Simulation summary

With r2SCAN+rVV10, we obtain for Rb3AuPo (P63/m) a Fermi-level density of states of 0.24 per eV per atom. Calculations on TaNi2Pt5 (Pbam) with r²SCAN yield a Ta 5d PDOS at E_F (states/eV/Ta atom) of 0.34, a Ni 3d PDOS at E_F (states/eV/Ni atom) of 0.99 and a Pt 5d PDOS at E_F (states/eV/Pt atom) of 0.54. With HSE06, we obtain for Ca2CuN2 (I4/mmm) (remark: doubtful: it includes the strain energy of another functional's geometry) a heat of formation of -0.42 eV per atom. Calculations on a S_O-v_O pair in baddeleyite-type HfO2 with PBE0 (remark: S_O–v_O(+6) is lower with its parts further apart; S_O–v_O(+6) has rearranged away from the named sites; S_O–v_O(+6) may not be converged; the host may rearrange around S_O–v_O(+6); a level of S_O–v_O may be missing) yield a trap level E_t − E_v (+4/+6) of 1.04 eV.